Calculated properties

Crystal, Space group, Method, Result
K3LaTb2Se6, "C2/m, #12", r2SCAN+rVV10, electron effective mass at 2° from c* 0.71 mₑ; conduction-band effective mass normal to that direction 0.52 mₑ
PbCo2Cl6, C2/m, r2SCAN+U+rVV10, electron effective mass along b 6.2 mₑ; effective electron mass at 3° to the a direction 20 mₑ
C20H14F4I2N4O2, P-1, r2SCAN+rVV10, effective electron mass at 2° to the a direction 1.7 mₑ; effective mass of electrons (4° from the normal to the a–c plane) 3.6 mₑ; electron effective mass at 7° from c* 17 mₑ
SrV2SiO8, P-3, r²SCAN, electron eff. mass (ab plane) 7.2 mₑ; electron effective mass m_e* along the c direction 10 mₑ
Tl2NpBr2Cl4, "C2/m, #12", r2SCAN+rVV10, effective electron mass at 13° to the a direction 10 mₑ; electron effective mass at 13° from c* 23 mₑ; electron effective mass along b 24 mₑ
CsPCl4, C2/m, r2SCAN+rVV10, electron effective mass along b 1.0 mₑ; m_e* (13° from [10−1]) 1.9 mₑ; m_e* at 20° from the (100) plane normal 7.8 mₑ
CsCaScBr6, "P312, #149", r2SCAN+rVV10, electron eff. mass (ab plane) 25 mₑ; electron effective mass m_e* along the c direction 33 mₑ
P3Te2O12, "R-3, #148", r²SCAN, electron eff. mass (ab plane) 12 mₑ; electron effective mass m_e* along the c direction 4.9 mₑ
Ra2Cu2O3, "C2/m, #12", r²SCAN, m_e* (12° from [10−1]) 0.53 mₑ; electron effective mass along b 1.1 mₑ; electron effective mass at 32° from c* 1.2 mₑ
Ba2SnOF6, "Cc, #9", r²SCAN, electron mass 2° off the c-axis 0.56 mₑ; m_e* at 2° from the (100) plane normal 0.81 mₑ; electron effective mass along b 0.82 mₑ
Li4Br3F, Pmn21, r²SCAN, electron effective mass m_e* along the c direction 0.46 mₑ; electron effective mass along b 0.48 mₑ; electron effective mass m_e* along the a direction 0.51 mₑ
Sm2Te2S, Cmcm, r2SCAN+rVV10, electron effective mass m_e* along the a direction 0.35 mₑ; electron effective mass along b 0.47 mₑ; electron effective mass m_e* along the c direction 0.66 mₑ
La3Ga4AmO12, "Pm, #6", r²SCAN, electron effective mass at 17° from c* 5.8 mₑ; effective electron mass at 17° to the a direction 8.4 mₑ
RuOF3, "P212121, #19", r²SCAN, electron effective mass m_e* along the c direction 6.1 mₑ; electron effective mass along b 11 mₑ; electron effective mass m_e* along the a direction 13 mₑ
K2CaGeCl6, R3, r2SCAN+rVV10, electron eff. mass (ab plane) 1.3 mₑ; electron effective mass m_e* along the c direction 1.1 mₑ
LiAgO, I4/mmm, r²SCAN, electron eff. mass (ab plane) 0.52 mₑ; electron effective mass m_e* along the c direction 2.0 mₑ
Rb2LiFeH6, "P-3m1, #164", r²SCAN, electron eff. mass (ab plane) 5.2 mₑ; electron effective mass m_e* along the c direction 7.5 mₑ
Cs3DyY2S6, "C2/m, #12", r2SCAN+rVV10, electron effective mass m_e* along the a direction 0.44 mₑ; electron effective mass along b 0.45 mₑ; conduction-band effective mass normal to the (001) plane 0.57 mₑ
Cs2Ca2BiSb, "P4mm, #99", r2SCAN+rVV10, electron eff. mass (ab plane) 0.21 mₑ; electron effective mass m_e* along the c direction 0.27 mₑ
K2Tb2ZrSe6, "C2/m, #12", r2SCAN+rVV10, electron effective mass along b 0.44 mₑ; m_e* at 4° from the (100) plane normal 0.72 mₑ; electron mass 4° off the c-axis 1.6 mₑ
K2NaSbF6, "P21/c, #14", r²SCAN, effective electron mass at 19° to the a direction 1.3 mₑ; electron effective mass at 19° from c* 1.6 mₑ; electron effective mass along b 1.6 mₑ
C14H6CrO6S, P-1, r2SCAN+rVV10, effective mass of electrons at an angle of 3° to the crystallographic b axis 4.5 mₑ; effective electron mass at 6° to the a direction 13 mₑ
Ba3AgNb2O9, "C2/m, #12", r²SCAN, m_e* (21° from [101]) 1.1 mₑ; electron effective mass along b 1.1 mₑ
Tb3In5S12, P21/m, r²SCAN, electron effective mass along b 0.53 mₑ; effective mass of electrons in the [10−1] direction 0.67 mₑ; m_e* at 26° from the (100) plane normal 6.9 mₑ
KNaTeBr6, P312, r2SCAN+rVV10, electron eff. mass (ab plane) 2.2 mₑ; electron effective mass m_e* along the c direction 1.0 mₑ
AgVF6, R-3, r²SCAN, electron eff. mass (ab plane) 8.8 mₑ; electron effective mass m_e* along the c direction 16 mₑ
Cs2UOCl5, "I4mm, #107", r2SCAN+U, electron eff. mass (ab plane) 8.4 mₑ
MgFeF6, "P-1, #2", r2SCAN+U, effective mass of electrons in the [10−1] direction 5.4 mₑ; effective mass of electrons at an angle of 6° to the crystallographic b axis 15 mₑ
RbHgRhF6, "P312, #149", r²SCAN, electron eff. mass (ab plane) 1.1 mₑ; electron effective mass m_e* along the c direction 1.3 mₑ
La3Ge6N11, "P4bm, #100", r²SCAN, electron eff. mass (ab plane) 1.8 mₑ; electron effective mass m_e* along the c direction 1.1 mₑ
La2PuTaN5, Cmc21, r²SCAN, electron effective mass m_e* along the c direction 0.77 mₑ; electron effective mass m_e* along the a direction 1.1 mₑ; electron effective mass along b 1.7 mₑ
Na2HgPdF8, "P2/m, #10", r²SCAN, electron effective mass along b 3.9 mₑ; m_e* (3° from [10−1]) 12 mₑ; m_e* (3° from [101]) 39 mₑ